Within PET-OMAD-S (machine-learned potential), GaAlNP [No. 25] is found to have a volume of the conventional unit cell of 60.26 Å³ and a number of formula units Z of 1. TiAu₄Al [No. 65] was studied in DFT-r2SCAN, where its unit cell volume (12 atoms) equals 198.6 Å³. InGa₅N₅Sb [No. 156] was studied in DFT-PBEsol, where its cell volume V equals 174.5 Å³, its number of atoms in the cell equals 12 and its volume per atom equals 14.54 Å³. LaZnAs [No. 156] was studied in DFT-r2SCAN, where its conventional cell volume (3 atoms) equals 69.67 Å³. Within DFT-PBEsol, Ti2Ni2SiGe [P21/m] is found to have a cell volume V of 157.7 Å³ and a number of formula units Z of 2. LaInAlSn [No. 47] was studied in PET-OMAD-S (machine-learned potential), where its unit-cell volume equals 97.70 Å³ and its number of atoms in the cell equals 4. Within PET-OMAD-S (machine-learned potential), YAlBN₃ [No. 156] is found to have a unit cell volume of 66.99 Å³, a number of atoms in the cell of 6 and a volume per atom of 11.16 Å³. Na₂TlInI₄ [No. 10] was studied in DFT-PBEsol, where its cell volume V (8 atoms) equals 293.7 Å³ and its volume per atom equals 36.71 Å³. Within DFT-r2SCAN, Sr2MgAl3 [Cm] is found to have a volume of the unit cell (12 atoms) of 322.6 Å³. Within DFT-r2SCAN, InGa3As4 [Pmm2] is found to have a unit cell volume of 192.7 Å³ and a number of formula units Z of 1. Within DFT-r2SCAN, ZrGe₂N₄ [No. 166] is found to have a unit cell volume (hexagonal axes) of 270.7 Å³ and a number of formula units Z of 3. Hf₂PtTe₆ [No. 164] was studied in rVV10, where its volume of the conventional unit cell equals 270.4 Å³, its number of atoms in the cell equals 9 and its volume per atom equals 30.04 Å³. Mn₅Fe₂ [No. 15] was studied in DFT-PBEsol, where its unit cell volume equals 284.4 Å³, its number of atoms in the cell equals 28 and its volume per atom equals 10.16 Å³. SrSnZnSb₂ [No. 36] was studied in DFT-HSE06, where its volume of the conventional unit cell equals 595.0 Å³ and its number of atoms in the cell equals 20. Within r²SCAN+D3(BJ)-ATM, stannite copper zinc germanium sulfide [No. 121] is found to have a unit-cell volume of 292.8 Å³ and a number of formula units Z of 2. Within PET-OMat-S (machine-learned potential), AgCu2Cl4 [I-4] is found to have a conventional cell volume (Z = 2) of 346.7 Å³. C14 HfAl₂ [No. 194] was studied in PET-OMATPES (a learned potential that was trained on r²SCAN), at its own relaxed structure and not DFT's, where its cell volume (12 atoms) equals 204.4 Å³. Within DFT-r2SCAN, Sr₂EuNb₄O₈Te [No. 11] is found to have a volume of the conventional unit cell (Z = 2) of 499.2 Å³. Ta₃Cr [No. 123] was studied in DFT-PBEsol, where its volume of the unit cell equals 64.19 Å³, its number of formula units Z equals 1 and its volume per atom equals 16.05 Å³. Cu₄NiSi₂S₇ [No. 5] was studied in DFT-PBE, where its unit cell volume equals 495.9 Å³, its number of formula units Z equals 2 and its volume per atom equals 17.71 Å³. Mg₂Os₃Si [No. 194] was studied in DFT-r2SCAN, where its cell volume equals 185.6 Å³, its number of atoms in the cell equals 12 and its volume per atom equals 15.47 Å³. Within r²SCAN+U+rVV10, VSbO₄Se [No. 129] is found to have a cell volume V of 214.1 Å³, a number of atoms in the cell of 14 and a volume per atom of 15.29 Å³. Within DFT-r2SCAN, PdCu₄Au [No. 216] is found to have a cell volume (24 atoms) of 312.7 Å³. Within DFT-PBEsol, ScAsSSe₃ [No. 1] is found to have a unit cell volume (Z = 1) of 149.3 Å³ and a volume per atom of 24.88 Å³.